First-principles data

[HSE06] Bi2 I1 O4 Tm1 (#123), holes: peak relaxation-time-normalized power factor at 300 K = 17 ×10¹⁰ W/(m K² s), peak relaxation-time-normalized power factor at 600 K = 34 ×10¹⁰ W/(m K² s), peak relaxation-time-normalized power factor at 900 K = 54 ×10¹⁰ W/(m K² s)
[HSE06 + SOC] wurtzite-stannite Cu2HgGeS4, holes: peak thermoelectric power factor per relaxation time at 300 K for a thermopower magnitude of 100 μV/K or more = 8.8 ×10¹⁰ W/(m K² s)
[HSE06 + SOC] Ag2 Al2 S3 Te1 (#5), electron carriers: peak relaxation-time-normalized power factor at 300 K = 1.9 ×10¹⁰ W/(m K² s), peak relaxation-time-normalized power factor at 600 K = 5.3 ×10¹⁰ W/(m K² s), peak relaxation-time-normalized power factor at 900 K = 9.5 ×10¹⁰ W/(m K² s)
[r²SCAN + SOC] Ag1 F5 Se1 (#9), electron carriers: peak relaxation-time-normalized power factor at 300 K = 9.8 ×10¹⁰ W/(m K² s), peak relaxation-time-normalized power factor at 600 K = 20 ×10¹⁰ W/(m K² s), peak relaxation-time-normalized power factor at 900 K = 26 ×10¹⁰ W/(m K² s)